Laboratory data

Q: What unit cell volume has been measured for Ca2Al2SiO7 (gehlenite, P-421m, 24 atoms per cell, powder X-ray diffraction)?
A: 299.2 Å³.